Computed values

| crystal | symmetry | theory | unit-cell volume (Z = 2) [Å³] |
|---|---|---|---|
| La1 P2 Ru2 | I4/mmm, #139 | GGA-PBE | 179.0 |